Calculated properties

La₈S₁₁ (Cmcm) was studied in r2SCAN+rVV10, where its hull distance equals 37 meV atom⁻¹, its cohesive energy E_c equals 6.05 eV per atom, its electronic DOS g(E_F) equals 0.14 per eV per atom, its bare electronic specific heat coefficient γ equals 6.1 mJ/(mol K²) and its mass density equals 4.78 g/cm^3. ZrTi7N8 (Fm-3m) was studied in DFT-r2SCAN, where its hull distance equals 33 meV atom⁻¹, its cohesive energy E_c equals 6.71 eV per atom, its electronic DOS g(E_F) equals 0.43 per eV per atom, its bare electronic specific heat coefficient γ equals 16.3 mJ/(mol K²) and its mass density equals 5.68 g/cm^3. Within DFT-r2SCAN, LaMg2Al10 (Fmmm) is found to have a hull distance of 77 meV atom⁻¹, a cohesive energy E_c of 3.41 eV per atom, an electronic DOS g(E_F) of 0.44 per eV per atom, a bare electronic specific heat coefficient γ of 13.5 mJ/(mol K²) and a mass density of 3.12 g/cm^3. Ta₃TiMg₃N₈ (R3̄m) was studied in DFT-r2SCAN, where its hull distance equals 90 meV atom⁻¹, its cohesive energy E_c equals 6.10 eV per atom, its electronic DOS g(E_F) equals 0.17 per eV per atom, its bare electronic specific heat coefficient γ equals 6.0 mJ/(mol K²), its mass density equals 7.88 g/cm^3 and its heat of formation with spin-orbit effects included equals -1.301 eV per atom. Sr3Ni2Al7 (R-3m) was studied in DFT-r2SCAN, where its hull distance equals 89 meV atom⁻¹, its cohesive energy E_c equals 3.66 eV per atom, its electronic DOS g(E_F) equals 0.52 per eV per atom, its bare electronic specific heat coefficient γ equals 14.9 mJ/(mol K²) and its mass density equals 3.87 g/cm^3. Within DFT-r2SCAN, La2Ga5Al (Amm2) is found to have a hull distance of 45 meV atom⁻¹, a cohesive energy E_c of 3.84 eV per atom, an electronic DOS g(E_F) of 0.30 per eV per atom, a bare electronic specific heat coefficient γ of 5.68 mJ/(mol K²) and a mass density of 6.24 g/cm^3. Cu₅LaSi₃ (Cmcm) was studied in DFT-r2SCAN, where its hull distance equals 50 meV atom⁻¹, its cohesive energy E_c equals 4.51 eV per atom, its electronic DOS g(E_F) equals 0.37 per eV per atom, its bare electronic specific heat coefficient γ equals 7.92 mJ/(mol K²) and its mass density equals 6.58 g/cm^3. FeTh₂B₁₀ (Pbam) was studied in DFT-r2SCAN, where its hull distance equals 0.0 meV atom⁻¹, its cohesive energy E_c equals 6.65 eV per atom, its electronic DOS g(E_F) equals 0.22 per eV per atom, its bare electronic specific heat coefficient γ equals 6.9 mJ/(mol K²), its mass density equals 7.90 g/cm^3 and its heat of formation with spin-orbit effects included equals -0.611 eV per atom. Ga₅TiSc₄ (P4/mmm) was studied in DFT-r2SCAN, where its hull distance equals 67 meV atom⁻¹, its cohesive energy E_c equals 4.08 eV per atom, its electronic DOS g(E_F) equals 0.35 per eV per atom, its bare electronic specific heat coefficient γ equals 8.2 mJ/(mol K²) and its mass density equals 5.29 g/cm^3. ZnMgBa (C2/m) was studied in DFT-r2SCAN, where its hull distance equals 30 meV atom⁻¹, its cohesive energy E_c equals 1.87 eV per atom, its electronic DOS g(E_F) equals 0.84 per eV per atom, its bare electronic specific heat coefficient γ equals 5.94 mJ/(mol K²) and its mass density equals 3.92 g/cm^3. Pd₅Mo (Cmmm) was studied in DFT-r2SCAN, where its hull distance equals 31 meV atom⁻¹, its cohesive energy E_c equals 4.41 eV per atom, its electronic DOS g(E_F) equals 0.68 per eV per atom, its bare electronic specific heat coefficient γ equals 9.66 mJ/(mol K²) and its mass density equals 11.64 g/cm^3. Within DFT-r2SCAN, Zn₃Au₄MgBa₂ (P4̄m2) is found to have a hull distance of 33 meV atom⁻¹, a cohesive energy E_c of 2.95 eV per atom, an electronic DOS g(E_F) of 0.44 per eV per atom, a bare electronic specific heat coefficient γ of 10.5 mJ/(mol K²), a mass density of 9.15 g/cm^3 and a heat of formation with spin-orbit effects included of -0.565 eV per atom.